Calculated properties

BiSb$_{3}$Te$_{6}$ in R3m by rVV10 => cell volume (hexagonal axes) 1039 Å³, number of formula units Z 3
SnSi3Ge4 in P-43m by PET-MAD-S 1.6 (machine-learned potential) => cell volume V 184.7 Å³, number of formula units Z 1
Co$_{3}$NiAl$_{4}$ in Im$\bar{3}$m by GGA-PBE => unit cell volume 188.2 Å³, number of formula units Z 2
SrCd$_{3}$S$_{4}$ in P4/mmm by DFT-LDA => cell volume (Z = 1) 166.1 Å³
Mg$_{5}$Au$_{6}$Sn$_{9}$ in R3m by r²SCAN => cell volume V (hexagonal axes, 60 atoms) 1443 Å³, volume per atom 24.05 Å³
NbNi in P4/mmm by r²SCAN => conventional cell volume 28.07 Å³, number of formula units Z 1
silica in P6$_{2}$22 by BKS (force field) => cell volume 124.3 Å³, number of formula units Z 3, volume per atom 13.81 Å³
Be2TeO in P-4m2 by rMS-RPBEl => conventional cell volume (4 atoms) 55.13 Å³, volume per atom 13.78 Å³
beta-yttrium disilicate in C2/m by GGA-PBEsol => unit cell volume 285.1 Å³, number of formula units Z 2
fcc lithium by GGA-PBE => volume of the conventional unit cell (4 atoms) 81.33 Å³
KBa$_{3}$BiO$_{6}$ in R$\bar{3}$c by r²SCAN => unit-cell volume (hexagonal axes, Z = 6) 1195 Å³
LiMgIr$_{8}$Zn$_{2}$Ga$_{4}$ in I4/mmm by MACE-MPA-0 (machine-learned potential) => volume of the conventional unit cell (32 atoms) 445.4 Å³